DFT results

Ga3BAsSb2P (Pm) was studied in DFT (LDA), where its energy of formation equals 0.0 eV/atom.
Within r²SCAN+rVV10, CsPHS3 (Cm) is found to have an energy above hull of 0.0 meV/atom, a cohesive energy of 3.38 eV/atom and a density of 2.90 g/cm³.
P63/mmc Hf(0001) on P63/mmc Sc2O2S(0001) was studied in r²SCAN+rVV10 (remark: this method failed a lab check: work of separation), where its work of separation equals 1.79 J/m².
Within DFT-r2SCAN, HfCo2Al5 (I4/mmm) is found to have a states at Fermi level with spin-orbit coupling of 0.37 per eV per atom and a cohesive energy with spin-orbit coupling of 4.63 eV/atom.
Within r²SCAN with HSE06 band edges, the point defect V_Si in wurtz-stannite Ag2CdSiS4 (remark: further charges may be stable) is found to have a unpaired electrons (charge +2) of 0.00, a unpaired electrons (charge +1) of 1, a unpaired electrons (charge -1) of 1, a unpaired electrons (charge -2) of 0.00, a unpaired electrons (charge -3) of 1 and a unpaired electrons (charge -4) of 0.00.
Within r²SCAN+rVV10, vacancy-ordered double perovskite Cs2SnCl6 (Fm-3m) is found to have a distance to the next valence band of 0.00 eV.
Within DFT-r2SCAN, ZnTi4N3 (P63/mmc) is found to have a field gradient Vzz (Zn) of -9.07 ×10²¹ V/m², a field gradient's asymmetry (Zn) of 0.00, a quadrupole coupling size (Zn) of 26.8 MHz and a highest NQR line (Zn) of 8.03 MHz.
Within r²SCAN+rVV10, the nickel polonide(102) surface (P4/nmm) (spin polarisation off) is found to have a work function of 4.4 eV.
Within DFT-r2SCAN, Sr3PdIrO6 (C2/c) is found to have an elastic constant (C46) of -1.4 GPa.
Within DFT-r2SCAN, the Al 2p core level of AlWO4 (C2/m) (reference: aluminium, in space group 225) is found to have a binding energy from the valence band top of 73.15 eV, a binding energy shift of 0.45 eV, an initial state part of the shift of -1.50 eV and a screening part of the shift of 1.95 eV.
Within DFT-HSE06, CaHAsO4 (P2/c) is found to have a computed least direct gap of 5.57 eV and a computed band gap with spin-orbit coupling of 5.57 eV.
Within DFT-r2SCAN, Sc2Mg2Ni (I4/mmm) is found to have a nearest neighbours (Sc–Ni) of 2.72 Å and a nearest neighbours (Mg–Mg) of 3.11 Å.